compound & theory & remark & result \\
\hline
Fddd RuAl2(001) on P-3m1 SrMg2Sb2(0001) & r2SCAN+rVV10 & - & ideal work of separation 1.56 J/m2; shortest nearest-neighbour distance across the interface 2.69 Å; interface dipole 1.59 eV \\
Cu$_3$NbSe$_4$ (110) (P$\bar{4}$3m) covered by InSb (110) (F$\bar{4}$3m) & r2SCAN+rVV10 & - & ideal work of separation 0.585 J/m2; shortest nearest-neighbour distance across the interface 2.46 Å; interface dipole 0.142 eV \\
Fm-3m Mg2Si(110) on Ia-3 Dy2O3(110) & r2SCAN+rVV10 & - & ideal work of separation 1.24 J/m2; shortest nearest-neighbour distance across the interface 1.99 Å; interface dipole 2.29 eV \\
Os (0001) in contact with Sr-terminated cubic perovskite-type SrMoO$_3$ (001) & r2SCAN+rVV10 & - & ideal work of separation 1.59 J/m2; work of adhesion (limited to the metal's work of cohesion) 1.59 J/m2; wetting angle θ 124 deg \\
ScAlN$_2$ (110) (Pmc2$_1$) [wurtzite (10-10)] covered by HfSe$_2$ (0001) (P$\bar{3}$m1) & r2SCAN+rVV10 & - & ideal work of separation 0.53 J/m2; shortest nearest-neighbour distance across the interface 2.96 Å; interface dipole 0.59 eV \\
Fm-3m HfO2(111) on I4/mmm Ca2ZnN2(001) & r2SCAN+rVV10 & - & ideal work of separation 0.519 J/m2; shortest nearest-neighbour distance across the interface 2.54 Å; interface dipole 0.825 eV \\
ZrOS (110) (P2$_1$3) covered by KMgF$_3$ (100) (Pm$\bar{3}$m), coincidence cell 3 & r2SCAN+rVV10 & - & ideal work of separation 0.647 J/m2; shortest nearest-neighbour distance across the interface 2.10 Å; interface dipole -1.03 eV \\
Ba$_2$OTe (001) (P4/nmm) covered by WC (11$\bar{2}$0) (P$\bar{6}$m2) & r2SCAN+rVV10 & this method failed a lab check: work of separation & ideal work of separation 1.47 J/m2 \\